First-principles data

Compound; Symmetry; Method; Finite-temperature volume V at 300 K (MLIP, vibrations included) [Å3/atom]
orthorhombic magnesium silicon nitride; No. 33; a learned potential, at 300 K with vibrations, on a structure that the potential relaxed and DFT didn't; 10.63